DFT results

[r²SCAN+rVV10] C6H8N12Zn (space group P-1): E(VB) − E(VB−1) = 0.07 eV
[r²SCAN+rVV10] AgGeInTe4 (space group I-4): E(VB) − E(VB−1) = 0.00 eV
[r²SCAN+rVV10] Br6Se4Sr (space group P-1): E(VB) − E(VB−1) = 0.05 eV
[r²SCAN] KNb13O33 (space group C2/m): E(VB) − E(VB−1) = 0.21 eV
[r²SCAN] Ba3Bi2CaO9 (space group P-3m1): E(VB) − E(VB−1) = 0.00 eV
[r²SCAN] Ba8CaB6N12 (space group Pm-3m): E(VB) − E(VB−1) = 0.00 eV
[r²SCAN] kuksite (O14P2Pb3TeZn3): E(VB) − E(VB−1) = 0.00 eV
[r²SCAN+rVV10] I6In2KTl3 (space group C2/m): E(VB) − E(VB−1) = 0.25 eV
[r²SCAN] Ag2F7Ir (space group C2/c): E(VB) − E(VB−1) = 0.00 eV
[r²SCAN] CoGeTe (space group Pbca): E(VB) − E(VB−1) = 0.16 eV
[r²SCAN+rVV10] Na3La2YSe6 (space group C2/m): E(VB) − E(VB−1) = 0.00 eV
[r²SCAN] CsRb3Bi2O5 (space group Cm): E(VB) − E(VB−1) = 0.12 eV
[r²SCAN] Ba5I2O12 (space group Pnma): E(VB) − E(VB−1) = 0.00 eV
[r²SCAN+rVV10] BrCl2F3Rb6 (space group C2/m): E(VB) − E(VB−1) = 0.14 eV
[r²SCAN+rVV10] C10H7FN2O2 (space group P2_1): E(VB) − E(VB−1) = 0.00 eV
[r²SCAN] HPaRhSb (space group P3m1): E(VB) − E(VB−1) = 0.83 eV
[r²SCAN] NaRaRhF6 (space group P312): E(VB) − E(VB−1) = 0.00 eV
[r²SCAN+rVV10] AsBeRb (space group C2/m): E(VB) − E(VB−1) = 0.39 eV
[r²SCAN] Cs2RbK(TeO3)2 (space group P-3m1): E(VB) − E(VB−1) = 0.00 eV
[r²SCAN+rVV10] CdGeKP2 (space group P-1): E(VB) − E(VB−1) = 0.30 eV
[r²SCAN+rVV10] Ba2S5ZnZr (space group Cmc2_1): E(VB) − E(VB−1) = 0.00 eV
[r²SCAN] Ba2NNbO3 (space group Cmcm): E(VB) − E(VB−1) = 0.76 eV
[r²SCAN] As8O18Zr (space group C2/c): E(VB) − E(VB−1) = 0.00 eV
[r²SCAN] TlBiP2S6 (space group P21): E(VB) − E(VB−1) = 0.04 eV
[r²SCAN+rVV10] C16H12K2O6 (space group P2_1/c): E(VB) − E(VB−1) = 0.00 eV
[r²SCAN] B4Cd3O12Zn3 (space group R3): E(VB) − E(VB−1) = 0.17 eV
[r²SCAN] Ca2OSe (space group P4/nmm): E(VB) − E(VB−1) = 0.02 eV
[r²SCAN] BaCeF8Tl2 (space group Pmmm): E(VB) − E(VB−1) = 0.18 eV
[r²SCAN+rVV10] C12H12Cl3FN4O3S (space group P1): E(VB) − E(VB−1) = 0.02 eV
[r²SCAN] Ce3N4 (space group R-3m): E(VB) − E(VB−1) = 0.37 eV
[r²SCAN] Hf2N2Se (space group Immm): E(VB) − E(VB−1) = 0.00 eV
[r²SCAN+rVV10] AsBr2K5S4 (space group Amm2): E(VB) − E(VB−1) = 0.07 eV